orthorhombic Gd<sub>3</sub>SbO<sub>7</sub> [Cmcm, No. 63], recoil-free γ-ray resonance absorption by gadolinium-155; DFT-r2SCAN; mean isomer shift δ with respect to a source in SmPd<sub>3</sub> 0.54 mm/s